Simulation summary

Ag3PSe4 (No. 31) was studied in DFT-r2SCAN, where its volume of the conventional unit cell equals 389.3 Å³, its number of formula units Z equals 2 and its volume per atom equals 24.33 Å³.